r2SCAN run on zinc-blende cuprous chloride [F-43m, #216] finished: incompressibility = 57 GPa; vs experiment: bulk modulus 39.3 GPa (sphalerite)
r2SCAN run on rhombohedral ScTi2N2 [R-3m, #166] finished: V/N = 12.0 A^3/atom
HSE06 run on Pd6AlSb [Cmmm] (remark: doubtful: it includes the strain energy of another functional's geometry) finished: E − E(P4/mmm ordering) = 4.482 meV atom⁻¹
r2SCAN run on orthorhombic MgAg2Zn3 [Fmmm, #69] finished: unscreened intraband plasma energy = 7.00 eV, minimum unscreened ħω_p over polarizations = 6.19 eV, energy of the lowest-lying plasmon = 11.02 eV, localised surface plasmon Q factor (−ε1/ε2) for 633 nm light = 0.64, absorptance averaged over the solar spectrum in the opaque limit = 25 %, fraction of daylight transmitted by a 10-nm-thick film = 15 %
r2SCAN+rVV10 run on orthorhombic Cu2InTe3 [Imm2, #44] finished: V/N = 27.8 A^3/atom
r2SCAN+rVV10 run on BaSb2O6(10-11) on top of SrO(100) finished: work of separation W_sep = 1.37 J/m2, minimum atom–atom distance between film and substrate = 2.05 Å, interfacial dipole shift = 2.24 eV
r2SCAN run on PrPd2Ga3 [P6/mmm], (21-30) surface finished: specific surface energy = 1.25 J/m2
r2SCAN run on orthorhombic AgPtAuO4 [Imma, #74] finished: ρλ along the worst axis = 827 ×10⁻¹⁶ Ω m²
r2SCAN run on Be2GaVO6 [P-1] finished: magnetic moment per atom = 0.00 μ_B/atom
N12 run on tetragonal Na2HgSnSe4 [I-4, #82] finished: conduction-band effective mass = 0.21 m0
r2SCAN run on interface between ErSi and InGaAs2(110) finished: interfacial energy σ = -0.59 J/m2
r2SCAN+rVV10 run on LaB6(111) on top of InGaO3(0001) finished: minimum atom–atom distance between film and substrate = 1.48 Å, interfacial dipole shift = -0.417 eV
r2SCAN run on tetragonal CaMgNiGe2 [I-4m2, #119] finished: incompressibility = 76 GPa
PET-OMAD-S+D3(BJ) (machine-learned potential) run on HfSn2S6 [R-3], at 0.5 GPa finished: V/N = 20.8 A^3/atom
r2SCAN run on hexagonal Y4C2BiS [P-6m2, #187] finished: ρλ along the worst axis = 599 ×10⁻¹⁶ Ω m²
r2SCAN+rVV10 run on SiO2(110) (I-42d) on top of InGaN2(010) [wurtzite (10-10)] finished: minimum atom–atom distance between film and substrate = 1.71 Å